First-principles data

We ran hybrid DFT (HSE06) on α-Zn3P2 (space group P42/nmc) (carriers: both) and found that its electron mass in HSE06, in the lightest direction is 0.21 mₑ, its electron mass in HSE06, in the heaviest direction is 0.28 mₑ, its density-of-states mass of the electrons in HSE06 is 0.22 mₑ, its assured density-of-states mass of the electrons in HSE06 is 0.22 mₑ, its complexity factor of the electrons in HSE06 is 0.9 and its assured complexity factor of the electrons in HSE06 is 0.9.